1. Ca2AgGeSi2 in Fmmm: r2SCAN volume of the conventional unit cell 1050 Å³, number of atoms in the cell 48, volume per atom 21.87 Å³
2. Ca2CuZn2SbAs2 in P63/mmc: HSE06 volume of the unit cell (16 atoms) 357.1 Å³
3. Cu4NF in P-43m: PBEsol unit cell volume 80.67 Å³, number of formula units Z 1, volume per atom 13.44 Å³
4. MgHfN2 in I41/amd: r2SCAN cell volume (Z = 4) 177.9 Å³, volume per atom 11.12 Å³